r2SCAN run on HfTi2NiPd3As4 (space group #6) finished: ΔHf = -0.8 eV/atom
r2SCAN run on Hf3SiO (space group #63) finished: ΔHf = -1.5 eV/atom
r2SCAN+rVV10 run on SmYGeI2 (space group #156) finished: ΔHf = -1.4 eV/atom
r2SCAN+rVV10 run on CsRbMnI6 (space group #216) finished: ΔHf = -1.3 eV/atom
r2SCAN run on RhBiSb (space group #14) finished: ΔHf = -0.4 eV/atom
r2SCAN+rVV10 run on Rb2Ce2ZrSe6 (space group C2/m) finished: ΔHf = -1.9 eV/atom
r2SCAN run on Au2NiSn (space group #129) finished: ΔHf = 0.0 eV/atom
HSE06+D3 run on NaGaTe2 (space group I-42d) finished: ΔHf = -0.7 eV/atom
PET-MAD-S 1.6 (machine-learned potential) run on Pd3CuAgSb (space group #47), periodic 1/1 multilayer finished: ΔHf = -0.2 eV/atom
HSE06 run on NaAgGeF6 (space group P321) finished: ΔHf = -2.4 eV/atom
r2SCAN run on Ni2PdZn8 (space group #12) finished: ΔHf = -0.2 eV/atom
LDA run on B2 TlBr finished: ΔHf = -0.7 eV/atom [lab value: formation enthalpy = -41.4 kcal/mol (single crystal, 298 K)]
PBEsol run on LaOs2 (space group P63/mmc) finished: ΔHf = 0.0 eV/atom
r2SCAN run on SrMnZr2N4 (space group #63) finished: ΔHf = -1.4 eV/atom
r2SCAN+rVV10 run on Ba2CaCl6 (space group #71) finished: ΔHf = -2.9 eV/atom
r2SCAN+rVV10 run on PmPo (space group #225) finished: ΔHf = -1.3 eV/atom